According to r2SCAN+rVV10, Pd(001) on CaWO4(001) (scheelite structure) has a metal–substrate distance of 1.88 angstrom.